Computed values

| Compound | Space group | System | Theory | Result |
|---|---|---|---|---|
| tetragonal Mg$_{2}$CdIn | P4/mmm | pair: Cd In | PET-MAD, in a cluster expansion on structures that the potential relaxed and DFT didn't | order–disorder transition temperature from an MLIP-based cluster expansion 110 K; temperature for complete loss of chemical long-range order from an MLIP cluster expansion (CE) 120 K; anti-site defect concentration at T = 1000 K (MLIP-trained CE) 50 %; E$_{ord}$ (MLIP-CE) 4 meV per atom |
| hexagonal Ti$_{3}$Ni$_{3}$GaSi$_{2}$ | P-62m | pair: Ga Si | PET-OMATPES, in a cluster expansion on structures that the potential relaxed and DFT didn't | order–disorder transition temperature from an MLIP-based cluster expansion 815 K; anti-site defect concentration at T = 1000 K (MLIP-trained CE) 33.1 %; E$_{ord}$ (MLIP-CE) 15 meV per atom |